| Compound | Space group | System | Theory | Remark | Result |
|---|---|---|---|---|---|
| a-Ge₄₀Te₅₃S₇ | - | - | r2SCAN+rVV10 | a learned potential made the glass; its conductivities tend to be high | Cahill-Pohl minimum thermal conductivity at 300 K 0.29 W/(m K); Cahill-Pohl minimum thermal conductivity at high temperature 0.30 W/(m K); longitudinal speed of sound 2.52 km/s; transverse speed of sound 1.39 km/s |
| Ag₂Cr₂GeS₆ | C2/m | - | DFT-r2SCAN | - | shear modulus 16.8 GPa; Young's modulus 44.4 GPa; Poisson ratio 0.32; density 4.26 g/cm³; hydrostatic bulk modulus 21.8 GPa; universal anisotropy index 71 |
| Ag₂TeO₃ | C2/m | - | r2SCAN+rVV10 | - | energy above hull 99 meV/atom; cohesive energy 3.51 eV/atom; density 5.88 g/cm³; formation energy with spin-orbit coupling -0.606 eV/atom |
| Gd₃TiO | P-4m2 | lattice fixed to that of Gd₃ZrO | DFT-r2SCAN | - | net moment 0.35 μB/atom |
| W(110) on Ti-ended CaTiO₃(010) (orthorhombic perovskite structure) | - | - | r2SCAN+rVV10 with HSE06 band edges | - | electron barrier 0.306 eV |
| Li₂AlCoO₄ | P2/m | - | DFT-r2SCAN | - | lowest optical phonon at the zone centre (negative if imaginary) 246.9 cm⁻¹ |
| Zn₂FeCr₃O₈ | R-3m | - | r2SCAN+U | - | highest phonon frequency 698 cm-1; mean phonon frequency 389 cm-1; Debye temperature of the mean phonon frequency 747 K; widest phonon gap 0 cm-1; zero point energy 72.4 meV/atom; isochoric specific heat at 298 K 0.546 J/(g K) |
| KMoO(PO₄)Cl | P4/nmm | - | DFT-HSE06 | - | computed least direct gap 2.86 eV |
| CeNiGa2 | Cmmm | - | DFT-r2SCAN | the magnetic order is undecided | largest atomic moment 0.86 μB; magnetisation 0.00 T; size of the spin polarisation at Fermi level 0.00 %; lead of parallel spins over the best other order -3 meV per magnetic atom |
| BaNi₄InO₇ | F-43m | - | DFT-r2SCAN | - | density of states within about 0.4 eV of the Fermi level 0.527 states/eV per atom; spin polarisation near the Fermi level -99.94 %; largest spin moment on one atom 1.691 μB |
| C16H12K2O6 | P21/c | Cl on O's site, site 4e at 0.08 0.66 0.32 | DFT-HSE06 | - | transition level above valence band (+1/0) 2.78 eV; transition level below conduction band (+1/0) 1.92 eV |
| MgZrAu₄ | Cmmm | - | DFT-r2SCAN | - | elastic constant (C44) 48.9 GPa; elastic constant (C55) 15.2 GPa; elastic constant (C66) 60.1 GPa |